First-principles data

r2SCAN+rVV10 run on amorphous Al70Hf23Nb7 oxide (remark: a learned potential made the glass) finished: high-frequency dielectric constant = 3.44, static permittivity ε_s = 12.4
r²SCAN run on Sc₄ZrPd (P4/mmm, #123) finished: Sc 3d orbital occupancy per atom = 1.8, E_F-referenced center of mass of the occupied Sc 3d partial DOS = -1.17 eV, Zr 4d orbital occupancy per atom = 3.3, E_F-referenced center of mass of the occupied Zr 4d partial DOS = -1.08 eV, Pd 4d orbital occupancy per atom = 9.3, E_F-referenced center of mass of the occupied Pd 4d partial DOS = -3.73 eV
r2SCAN+U run on SrAg₂NpCl₈ (P-1, #2) finished: ΔE_hull = 46 meV/atom, ρ_calc = 3.88 g/cm^3
r2SCAN+rVV10 run on KCaAsCl₆ (P312, #149) finished: ΔE_hull = 62 meV/atom, cohesive energy of the solid = 3.37 eV/atom, ρ_calc = 2.32 g/cm^3
r²SCAN run on Fe₃Co (Cmcm, #63) finished: imaginary dielectric function ε_2 (interband only) at 3 eV = 16, imaginary dielectric function ε_2 (interband only) at 5 eV = 5.9
r²SCAN run on CaGa₄ (I4/mmm, #139) finished: density of states at the Fermi energy = 0.15 per eV per atom
r2SCAN+rVV10 shifted to the HSE06 gap run on Rb2NaLuCl6 (Fm-3m) finished: optical absorption edge at 10 μm⁻¹ (direct transitions only) = 6.92 eV, linear absorption coefficient (direct transitions, 589 nm) = 0.00 per μm, ideal solar cell efficiency for a 0.5 μm thick absorber with direct absorption only = 0.0 %
r2SCAN+rVV10 run on AgZnGaS₃ (Cm, #8) finished: net magnetic moment μ = 0.00 Bohr magnetons per atom
HISS run on Ta2W2S7Se (Cm) (remark: doubtful) finished: computed VBM–CBM gap = 0.21 eV
r2SCAN+rVV10 shifted to the HSE06 gap run on CsPt₂S₃ (R-3m, #166) finished: long-wavelength index of refraction = 2.69, electronic contribution to the dielectric constant = 7.22, n(589 nm) = 3.10, long-wavelength refractive-index anisotropy = 0.541, birefringence at a wavelength of 589 nm = 0.794, optical absorption edge at 1 μm⁻¹ (direct transitions only) = 2.22 eV
HSE run on Cs₂Ni₃PdF₁₂ (R-3m, #166) finished: computed VBM–CBM gap = 1.83 eV
r²SCAN run on Hg₂Zn₂O₂(SeO₄)₂·H₂O (Pbcm, #57) finished: ΔE_hull = 0.0 meV/atom, cohesive energy of the solid = 3.30 eV/atom, ρ_calc = 6.06 g/cm^3, formation energy per atom including spin-orbit coupling = -0.936 eV/atom
r²SCAN run on Ti3Pt (Pm-3n) finished: bulk resistivity at room temperature = 92.2 μΩ·cm
r2SCAN+rVV10 run on CsCl-type VTc(110) deposited on cubic CoSi(110) finished: interface separation energy = 4.53 J m⁻², minimum interfacial distance = 2.32 angstrom, ΔΦ (VTc relative to CoSi) = -0.40 eV
r²SCAN run on NdNi2In (Pmma) finished: Nd 5d partial density of states at the Fermi level per eV per Nd atom = 0.57, Ni 3d partial density of states at the Fermi level per eV per Ni atom = 0.50, In 5s partial density of states at the Fermi level per eV per In atom = 0.037, In 5p partial density of states at the Fermi level per eV per In atom = 0.33
r²SCAN run on LaTiNiAs2 (I-4m2) finished: ΔE_f = -1.05 eV/atom
HSE run on Ba2LaNbO6 (I4/m) finished: computed VBM–CBM gap = 4.57 eV
HSE run on La0.625Y0.375ScO3 (Pnma), random alloy finished: computed E_g^SOC = 5.94 eV, computed E_g bowing factor = 0.31 eV
r²SCAN run on GaAl₂N₃ (Cc, #9) finished: vibrational free energy at 50 K = 92 meV/atom, vibrational free energy at 100 K = 92 meV/atom, vibrational free energy at 200 K = 87 meV/atom, vibrational free energy at 298 K = 78 meV/atom, vibrational free energy at 600 K = 19 meV/atom, vibrational free energy at 1000 K = -112 meV/atom
r²SCAN run on LaAlGe (P6₃/mmc, #194) finished: Re(ε) at 633 nm = -1.7, ε_2 at 633 nm = 13
r2SCAN shifted to the HSE06 gap+SOC run on GaAtCl (C2/m, #12) finished: long-wavelength index of refraction = 2.24, electronic contribution to the dielectric constant = 5.00, n(589 nm) = 2.57, long-wavelength refractive-index anisotropy = 0.480, birefringence at a wavelength of 589 nm = 0.870, optical absorption edge at 1 μm⁻¹ (direct transitions only) = 2.13 eV
r2SCAN shifted to the HSE06 gap run on Ra₂ScPaO₆ (Fm-3m, #225) finished: long-wavelength index of refraction = 1.99, electronic contribution to the dielectric constant = 3.96, n(589 nm) = 2.02, Abbe number V_d = 45, optical absorption edge at 1 μm⁻¹ (direct transitions only) = 5.94 eV, computed absorption onset energy minus bandgap = 0.60 eV
r²SCAN run on Pb₄Zr₃TiO₁₂ (P1, #1) finished: elastic stiffness constant C45 = 1.0 GPa, elastic stiffness constant C46 = -1.8 GPa, elastic stiffness constant C56 = 29.5 GPa
HSE run on LaCu4In (F-43m), +2% biaxial strain in the (001) plane, other dimensions held finished: computed VBM–CBM gap = 0.27 eV